Compound  Space group  Method  Unit cell volume (hexagonal axes, 24 atoms) [Å³]  Volume per atom [Å³]
beryllium zinc selenide (BeZn3Se4)  R3m, rhombohedral  DFT-r2SCAN  512.8  21.36